Calculated properties

When Li2HfZrPt2Ga2 in P-4m2 is calculated with r²SCAN, the unit-cell volume is 124.5 Å³, the number of atoms in the cell is 8 and the volume per atom is 15.56 Å³. We ran r²SCAN on Ca5Ir2ICl in Aea2, No. 41 and found that its unit-cell volume (36 atoms) is 1030 Å³. We ran r²SCAN on KNa2SrPd6B2 in P6/mmm, No. 191 and found that its unit-cell volume (Z = 1) is 222.7 Å³. We ran rev-vdW-DF2 on TlCdFBr2 in P21/m and found that its unit-cell volume is 274.8 Å³, its number of atoms in the cell is 10 and its volume per atom is 27.48 Å³. When Zr3Cu in P4/mmm is calculated with r²SCAN, the unit-cell volume (4 atoms) is 80.99 Å³. When TaN in P-62m, No. 189 is calculated with GGA-PBEsol, the unit-cell volume (Z = 3) is 67.44 Å³. When MgTl2SiSe4 in I-42m, No. 121 is calculated with LDA, the unit-cell volume is 392.1 Å³ and the number of atoms in the cell is 16. When ScP2S4I in P4/mmm is calculated with r²SCAN, the unit-cell volume (Z = 1) is 195.1 Å³. When BeO in P42/mnm is calculated with PBE+D3(BJ), the unit-cell volume is 57.01 Å³, the number of atoms in the cell is 8 and the volume per atom is 7.127 Å³. We ran LDA on Cu2CdGeSSe3 in Cm and found that its unit-cell volume is 346.7 Å³ and its number of atoms in the cell is 16. We ran LDA on FeIr4In3 in P4/mmm and found that its unit-cell volume is 123.6 Å³ and its number of formula units Z is 1. We ran PBE+D3(BJ) on AlB7P8 in Imm2, No. 44 and found that its unit-cell volume is 515.9 Å³, its number of formula units Z is 2 and its volume per atom is 16.12 Å³. When LaInH6 in R-3m is calculated with GGA-PBEsol, the unit-cell volume (hexagonal axes, Z = 3) is 247.3 Å³. We ran HSE on BaSrZnBi2 in Cmc2_1, No. 36 and found that its unit-cell volume (Z = 4) is 717.7 Å³. When D022 NbAl3 is calculated with r²SCAN, the unit-cell volume (8 atoms) is 126.1 Å³. When In5AlN6 in P3m1, No. 156 is calculated with GGA-PBE, the unit-cell volume is 181.9 Å³ and the number of formula units Z is 1.